{"formula": "Ag1 Mg6 S8 Sc1", "sg": "Fm-3m", "xc": "the study of doping limits (r2SCAN, against HSE06's band edges)", "E_F − E_V at the p-type doping limit [eV]": 1.10, "n-type Fermi-level limit below E_C [eV]": 1.88, "doping limit (lesser of n-type and p-type) [eV]": 1.10}
{"formula": "anti-Ruddlesden–Popper Ca4As2O", "xc": "the study of doping limits (r2SCAN+rVV10, against HSE06's band edges)", "E_F − E_V at the p-type doping limit [eV]": -0.44, "n-type Fermi-level limit below E_C [eV]": -0.42, "doping limit (lesser of n-type and p-type) [eV]": -0.44}
{"formula": "Al1 As1 S1 Zn1", "sg": "Pca2_1", "xc": "the study of doping limits (r2SCAN, against HSE06's band edges)", "E_F − E_V at the p-type doping limit [eV]": 0.62, "n-type Fermi-level limit below E_C [eV]": 0.91}